Compound; Symmetry; Theory; Unit cell volume (Z = 2) [Å³]; Volume per atom [Å³]
Zr₈SbSi₇O₃₂; I4̄, No. 82; PBE0; 965.8; 10.06